Task: estimate the r2SCAN+rVV10 with HSE06 band edges result for monolayer TiS3 on Al(111) (remark: the sheet didn't stay whole; this method failed a lab check: a barrier's change between two contacts, against spectra).
Answer: electron injection barrier 0.167 eV and hole injection barrier 0.948 eV

Task: estimate the r²SCAN result for barium orthotitanate (Ba2TiO4) (P21/c).
Answer: averaged Ba self-IFC 96 N/m, averaged Ti self-IFC 600 N/m and averaged O self-IFC 168 N/m

Task: estimate the DD-RSH-CAM result for Cr on Al's site in Al7BN8 (Cm) (site 4b at 0.34 0.24 0.17).
Answer: photoluminescence linewidth at 300 K for recombination of a valence-band hole with the defect in charge state -1 0.69 eV

Task: estimate the r²SCAN result for Sc4Ni2Zn5 (P2/m).
Answer: resistivity–mean free path product along the worst axis 19.8 ×10⁻¹⁶ Ω m²

Q: What does r2SCAN shifted to the HSE06 gap give for YAgS2 (P2/m)?
A: The n∞ is 2.45, the electronic dielectric constant is 5.99, the index of refraction n for 589 nm light is 2.61, the double refraction at long wavelengths is 0.082, the double refraction for 589 nm light is 0.105 and the constringence is 11.

Task: estimate the r²SCAN result for La2Ru5Si4 (Fmmm).
Answer: density of states at the Fermi level 0.18 per eV per atom

Task: estimate the r²SCAN result for BaCu3P3 (Pm-3n).
Answer: interband ε2 at 3 eV 3.4 and interband ε2 at 5 eV 7.9

Q: What does r²SCAN give for Ba2GeTe4 (P21/m)?
A: The calculated smallest direct gap is 0.878 eV.

Q: What does r²SCAN give for Ba2Pd2Zn (Immm)?
A: The bare conduction-electron plasma energy Ep is 3.80 eV, the minimum unscreened ħω_p over polarizations is 2.97 eV, the lowest plasmon energy is 6.99 eV, the quasi-static Q_LSPR (−ε1/ε2) at 633 nm is 0.08, the solar-weighted absorptance of an optically thick sample is 47 % and the luminous transmittance of a 10 nm thick film is 39 %.

Q: What does SevenNet-l3i5 (machine-learned potential) give for In substituting for Pd in PdTe2 (P-3m1) (1 in 9)?
A: The substitution energy E_sub is 0.9 eV.

Q: What does r2SCAN+rVV10 give for InGaTeSe (P3m1)?
A: The pressure coefficient of the band gap dE_g/dP is -138 meV/GPa, the calculated volume deformation potential of the band gap aV is 3.16 eV, the calculated dE_g^dir/d ln V is 3.15 eV and the bulk modulus B is 23.0 GPa.

Q: What does r2SCAN+rVV10 give for LaSiTe3 (P21/c)?
A: The single-crystal elastic constant C11 is 51.4 GPa, the single-crystal elastic constant C12 is 30.6 GPa, the single-crystal elastic constant C13 is 24.3 GPa, the single-crystal elastic constant C22 is 62.0 GPa, the single-crystal elastic constant C23 is 36.9 GPa and the single-crystal elastic constant C33 is 58.2 GPa.

Task: estimate the r²SCAN result for MgWO4 (P2/c).
Answer: single-crystal elastic constant C46 -12.4 GPa

Q: What does PBEsol give for MnFe14Si (Cmmm) (+2.25% uniaxial strain along [100], other dimensions held)?
A: The density of states within about 0.4 eV of the Fermi energy is 1.026 states/eV per atom, the spin polarisation near the Fermi level is 25.13 %, the maximum atom-resolved spin moment is 2.292 μB and the σ (uniaxial, tension positive) is 6.291 GPa.

Task: estimate the r²SCAN result for NiB2SiO6 (R-3) (remark: doubtful).
Answer: average electron effective mass 3.68 m₀

Task: estimate the r2SCAN+U result for AlTiV2O6 (R3).
Answer: net spin moment 0.0 μB per atom